DFT results

| Compound | Symmetry | Method | Remark | Result |
|---|---|---|---|---|
| Fe6CoPt12 | #148 | r2SCAN | - | site moments (Fe) 3.38 μB; site moments (Co) 2.27 μB |
| Ba3FeO5 | #62 | r2SCAN | - | energy above hull 14 meV/atom; cohesive energy 5.29 eV/atom; density 5.77 g/cm³ |
| Ta5P4 | #87 | r2SCAN | - | plasma frequency 2.43 eV; rms Fermi velocity 3.60 ×10⁵ m/s; resistivity times mean free path 32.2 ×10⁻¹⁶ Ω m²; lowest plasma frequency 2.00 eV; highest plasma frequency 3.12 eV; resistivity times mean free path along best axis 20.7 ×10⁻¹⁶ Ω m² |
| Ti4Ir5In | #123 | r2SCAN | elastically unstable | density 13.7 g/cm³ |